r2SCAN+rVV10 run on film of TbZn(100) [Pm-3m] on HfO2(001) [P4_2/nmc] finished: closest atomic contact across the interface = 2.33 angstrom, interface dipole = -1.09 eV
r2SCAN+rVV10 run on film of YSi2(001) [I4_1/amd] on ZrSe3(001) [P2_1/m] finished: closest atomic contact across the interface = 2.41 angstrom, interface dipole = -0.40 eV
r2SCAN+rVV10 run on film of CuSe2(010) [Pnnm] on Ba3MgNb2O9(0001) [P-3m1] finished: closest atomic contact across the interface = 2.55 angstrom, interface dipole = 1.12 eV
r2SCAN+rVV10 run on P63/mmc La(0001) on Cc Cu2SiS3(010) finished: closest atomic contact across the interface = 2.80 angstrom, interface dipole = -1.28 eV
r2SCAN+rVV10 run on film of CrB(021) [Cmcm] on WS2(0001) [P6_3/mmc] finished: closest atomic contact across the interface = 2.21 angstrom, interface dipole = 0.15 eV
r2SCAN+rVV10 run on film of Au(100) [Fm-3m] on SrBiO3(010) [P2_1/c], lattice match 2 finished: closest atomic contact across the interface = 2.14 angstrom, interface dipole = 0.523 eV
r2SCAN+rVV10 run on film of LiPb(10-11) [R-3m] on NaCl(100) [Fm-3m] finished: closest atomic contact across the interface = 2.57 angstrom, interface dipole = 1.09 eV
r2SCAN+rVV10 run on Fd-3m TiW(100) [bcc (100)] on P21212 As2SO6(001) finished: closest atomic contact across the interface = 1.80 angstrom, interface dipole = -2.50 eV
r2SCAN+rVV10 run on film of GaN(11-20) [P6_3mc] on InPO4(011) [Cmcm] finished: closest atomic contact across the interface = 1.94 angstrom
r2SCAN+rVV10 run on P42/mnm V8N(100) on P21/c As2S3(010) finished: closest atomic contact across the interface = 2.21 angstrom
r2SCAN+rVV10 run on film of NbN(10-10) [P-6m2] on ZrCoBi(110) [F-43m] finished: closest atomic contact across the interface = 2.01 angstrom, interface dipole = 1.82 eV
r2SCAN+rVV10 run on film of Mo(110) [Im-3m] on Bi2Se3O10(100) [C2/c] finished: closest atomic contact across the interface = 2.00 angstrom, interface dipole = -1.02 eV
r2SCAN+rVV10 run on Fm-3m Al(111) on P2/c InTaO4(110) finished: closest atomic contact across the interface = 1.86 angstrom, interface dipole = 0.69 eV
r2SCAN+rVV10 run on film of SiO2(10-10) [P3_221] on BiGaO3(010) [Pcca] finished: closest atomic contact across the interface = 1.61 angstrom
r2SCAN+rVV10 run on Pnma ScAlO3(100) on P41212 SiO2(100) finished: closest atomic contact across the interface = 1.61 angstrom
r2SCAN+rVV10 run on film of Ti6Ge5(010) [Ibam] on InTaO4(110) [P2/c] finished: closest atomic contact across the interface = 1.86 angstrom, interface dipole = -0.04 eV
r2SCAN+rVV10 run on film of Cr2AlC(0001) [P6_3/mmc] on Ba4Sb2O(101) [I4/mmm] finished: closest atomic contact across the interface = 2.70 angstrom, interface dipole = 2.96 eV
r2SCAN+rVV10 run on film of Sr2Nb5O9(001) [P4/mmm] on MgF2(100) [P4_2/mnm] finished: closest atomic contact across the interface = 2.02 angstrom, interface dipole = -0.81 eV
r2SCAN+rVV10 run on film of LaZn5(10-10) [P6/mmm] on Ba2ZnO3(001) [C2/c] finished: closest atomic contact across the interface = 2.01 angstrom, interface dipole = 2.42 eV
r2SCAN+rVV10 run on film of PtSn(10-10) [P6_3/mmc] on La2O2Se(01-11) [P-3m1] finished: closest atomic contact across the interface = 2.10 angstrom, interface dipole = 1.07 eV
r2SCAN+rVV10 run on I41md NbAs(101) on Ia-3d Y3Al5O12(110) finished: closest atomic contact across the interface = 1.83 angstrom, interface dipole = 0.96 eV
r2SCAN+rVV10 run on film of SiO2(10-10) [P3_221] on SnO2(100) [P4_2/mnm] finished: closest atomic contact across the interface = 1.66 angstrom
r2SCAN+rVV10 run on film of FeB(001) [Pnma] on AgInS2(103) [I-42d] finished: closest atomic contact across the interface = 1.91 angstrom
r2SCAN+rVV10 run on film of HgCdTe2(100) [P-4m2] [zincblende (110)] on CuRhO2(10-14) [R-3m] finished: closest atomic contact across the interface = 2.15 angstrom